Computed values

rhombohedral LiSc<sub>3</sub>Cl<sub>8</sub> (space group R-3m, rhombohedral) was studied in r2SCAN+rVV10, where its energy of formation equals -2.34 eV per atom.

tetragonal Sr<sub>2</sub>Ca<sub>2</sub>SbAsO (space group I4mm, tetragonal) was studied in r2SCAN and r2SCAN+rVV10 (remark: signs depend on the cell's orientation), where its ions' part of the Pockels coefficient (r13) equals 1.96 pm/V, its ions' part of the Pockels coefficient (r33) equals 0.00 pm/V and its ions' part of the Pockels coefficient (r51) equals -0.20 pm/V.

Within vdW-DF3-opt1, L12 TiAl3 (space group Pm-3m) (-0.5% uniaxial strain along [110]) is found to have a lowest optical phonon at the zone centre (negative if imaginary) of 255.7 cm⁻¹.

Within r2SCAN, MnPd9Te2 (space group P4/mmm) is found to have a magnetisation of 0.28 T and a spin polarisation at Fermi level of -10 %.

hexagonal SrCuP (space group P6<sub>3</sub>/mmc, hexagonal) was studied in HSE06+SOC, where its undoped conductivity over relaxation time (a, 300 K) equals 0.0045 ×10¹⁸ per Ω m s, its undoped conductivity over relaxation time (a, 600 K) equals 0.37 ×10¹⁸ per Ω m s, its undoped conductivity over relaxation time (a, 900 K) equals 2.1 ×10¹⁸ per Ω m s, its undoped conductivity over relaxation time (c, 300 K) equals 0.00095 ×10¹⁸ per Ω m s, its undoped conductivity over relaxation time (c, 600 K) equals 0.079 ×10¹⁸ per Ω m s and its undoped conductivity over relaxation time (c, 900 K) equals 0.44 ×10¹⁸ per Ω m s.

CB electrons in tetragonal Ta<sub>3</sub>Ru<sub>5</sub>B<sub>2</sub> (space group P4/mbm, tetragonal) was studied in HSE06+SOC, where its Seebeck coefficient at 900 K (doping 1e+18 per cm³) equals -10 μV/K, its Seebeck coefficient at 900 K (doping 1e+19 per cm³) equals -10 μV/K, its Seebeck coefficient at 900 K (doping 1e+20 per cm³) equals -10 μV/K and its Seebeck coefficient at 900 K (doping 1e+21 per cm³) equals -6 μV/K.

Within HSE06, tetragonal Li<sub>4</sub>MgZnCd<sub>2</sub>As<sub>4</sub> (space group I-42m, tetragonal) is found to have a hole mass (harmonic mean over directions) of 0.193 m_e and an energy of mixing from Li2MgCdAs2 and Li2ZnCdAs2 in the P-4m2 structure of 1.448 meV/atom.

Zr2Ir5AlB2 (space group P4/mbm) was studied in r2SCAN, where its shear modulus equals 126 GPa and its Young's modulus equals 325 GPa.

an orthorhombic BaPd(010)/rhombohedral ScBO<sub>3</sub>(10-14) stack was studied in r2SCAN+rVV10 (remark: this method failed a lab check: work of separation), where its work of separation equals 0.73 J/m².

Within r2SCAN, tetragonal CrAu<sub>8</sub> (space group I4/mmm, tetragonal) is found to have a volume of 17.3 Å³ per atom.

an In(101) coating on AlF<sub>3</sub>(11−20) was studied in r2SCAN+rVV10 (remark: this method failed a lab check: a work of adhesion's change between two substrates), where its work of separation equals 0.19 J/m², its work of adhesion (at most twice the metal's surface energy) equals 0.19 J/m² and its contact angle equals 129 degrees.

monoclinic BaAg<sub>2</sub>CuF<sub>6</sub> (space group P2<sub>1</sub>/c, monoclinic) was studied in r2SCAN, where its shear modulus equals 11.6 GPa, its Young's modulus equals 32.6 GPa, its Poisson ratio equals 0.41, its density equals 5.65 g/cm³, its hydrostatic bulk modulus equals 54.8 GPa and its universal anisotropy index equals 3.2.

Within r2SCAN, Ta2MnSi3 (space group P63/mmc) (remark: metallic, and in good metals electrons carry most of the heat) is found to have a bulk over shear modulus of 1.64, a longitudinal sound speed of 6.29 km/s, a transverse sound speed of 3.65 km/s, a mean sound speed of 4.05 km/s, a Debye temperature of 509 K and a minimum lattice thermal conductivity of 1.4 W/(m K).

orthorhombic Sr<sub>2</sub>PtH<sub>6</sub> (space group Cmce, orthorhombic) was studied in r2SCAN, where its distance to the next valence band equals 0.00 eV.

C4H6AgN3 (space group I-42d) was studied in r2SCAN and r2SCAN+rVV10, where its electronic permittivity equals 3.05, its refractive index equals 1.75, its birefringence equals 0.050, its reflectance below the gap equals 0.074, its electronic polarisability equals 13.1 Å³ per formula unit and its highest polar longitudinal frequency equals 3128 cm-1.

Within r2SCAN+rVV10 shifted to the HSE06 gap, rhombohedral MgI<sub>2</sub> (space group R-3m, rhombohedral) is found to have an onset of direct absorption at 1 per μm of 4.95 eV, a theoretical onset above band gap of 0.74 eV, an onset of direct absorption at 10 per μm of 5.58 eV, a direct absorption at 589 nm of 0.00 per μm and an efficiency of an ideal solar cell 0.5 μm thick by direct absorption of 0.0 %.